Y2Zr2O7 (P-1); r2SCAN (remark: without LO-TO splitting); ω_max(Γ) 706 cm-1